Formula	Space group	Method	Result
Pd2AgZn	P4/mmm	SCAN	unit cell volume (Z = 1) 59.35 Å³; volume per atom 14.84 Å³
NaCaPt2P2	P-3m1, trigonal	DFT-PBE	unit cell volume (6 atoms) 123.2 Å³
Ir2NbGa	I4/mmm, tetragonal	DFT-r2SCAN	unit cell volume (8 atoms) 120.2 Å³; volume per atom 15.02 Å³
beta-Sb2Te3	-	PET-OMat-S+D3(BJ) (machine-learned potential)	unit cell volume (20 atoms) 620.3 Å³
CsBr2Cl	P2/m, monoclinic	r2SCAN+rVV10	unit cell volume 580.8 Å³; number of atoms in the cell 16
Sr2Au2BiSb	P-6m2, hexagonal	r2SCAN+rVV10	unit cell volume (Z = 1) 171.1 Å³
NiIr3	R-3m, rhombohedral	DFT-r2SCAN	unit cell volume (hexagonal axes) 161.4 Å³; number of atoms in the cell 12
BaMg2Ge2	I4/mmm, tetragonal	BEEF-vdW	unit cell volume 254.3 Å³; number of formula units Z 2; volume per atom 25.43 Å³
Mn2IrPt2Al2	I4/mmm, tetragonal	DFT-r2SCAN	unit cell volume 201.9 Å³; number of atoms in the cell 14; volume per atom 14.42 Å³
Mg5In6Al	Immm, orthorhombic	DFT-r2SCAN	unit cell volume 538.6 Å³; number of formula units Z 2
C30H46	P-1, triclinic	r2SCAN+rVV10	unit cell volume (76 atoms) 579.1 Å³
CrN	I4/mmm, tetragonal	optB86b-vdW	unit cell volume (4 atoms) 34.84 Å³; volume per atom 8.710 Å³
In2GeSnO7	Cm, monoclinic	DFT-PBEsol	unit cell volume 301.8 Å³; number of atoms in the cell 22
MnCoPd	P3m1, trigonal	DFT-PBE	unit cell volume 40.70 Å³; number of formula units Z 1
Pb3As2S8	R-3c	DFT-r2SCAN	unit cell volume (hexagonal axes, 78 atoms) 2053 Å³; volume per atom 26.32 Å³
SrAlBO4	I-4, tetragonal	DFT-r2SCAN	unit cell volume (14 atoms) 176.5 Å³; volume per atom 12.61 Å³